Computed values

[r2SCAN meta-GGA] Tc₅Si₃ in P6₃/mcm: unit-cell volume = 214.2 Å³, number of atoms in the cell = 16
[r2SCAN meta-GGA] ScRuGe in Pnma: unit-cell volume = 200.9 Å³, number of formula units Z = 4